[r2SCAN] D022 TaNi3: percent change of axes for 1 percent of volume (a) = 0.33, percent change of axes for 1 percent of volume (c) = 0.34
[r2SCAN] Ce3Ni13B2 (P6/mmm): percent change of axes for 1 percent of volume (a) = 0.39, percent change of axes for 1 percent of volume (c) = 0.22
[r2SCAN] Mg2C3 (C2/m, no. 12): percent change of axes for 1 percent of volume (a) = 0.27, percent change of axes for 1 percent of volume (b) = 0.38, percent change of axes for 1 percent of volume (c) = 0.40
[r2SCAN] GdOs2CP (Cmcm, no. 63): percent change of axes for 1 percent of volume (a) = 0.47, percent change of axes for 1 percent of volume (b) = 0.23, percent change of axes for 1 percent of volume (c) = 0.29
[r2SCAN] alpha-BiNbO4: percent change of axes for 1 percent of volume (a) = 0.33, percent change of axes for 1 percent of volume (b) = 0.34, percent change of axes for 1 percent of volume (c) = 0.33